r²SCAN+rVV10 gives Hg<sub>3</sub>MgTe<sub>4</sub> in I-42m a stiffness coefficient c<sub>11</sub> of 51.6 GPa, a stiffness coefficient c<sub>12</sub> of 37.0 GPa, a stiffness coefficient c<sub>13</sub> of 36.8 GPa, a stiffness coefficient c<sub>33</sub> of 51.7 GPa, a stiffness coefficient c<sub>44</sub> of 19.2 GPa and a stiffness coefficient c<sub>66</sub> of 19.1 GPa.
r²SCAN predicts that a statistically disordered mixed crystal of Zn<sub>0.375</sub>Mg<sub>0.625</sub>SiP<sub>2</sub> in I-42d has a mean nearest-neighbour Mg–P distance of 2.51 angstrom and a mean nearest-neighbour Zn–P distance of 2.40 angstrom.
r²SCAN predicts that the 193Ir Mössbauer spectrum of IrLa<sub>8</sub>Rh<sub>5</sub> in I-4 has a δ<sub>IS</sub> (Ir, rel. to Ir metal) of 2.98 mm/s.
r²SCAN gives Mg<sub>3</sub>Rh<sub>4</sub>Ti in P4/mmm a rigidity modulus of 75.1 GPa, a modulus of elasticity in tension of 193 GPa, a Poisson's ratio ν of 0.28, a crystal density of 7.57 g/cm^3, an incompressibility K of 148 GPa and an elastic anisotropy (universal index) of 0.02.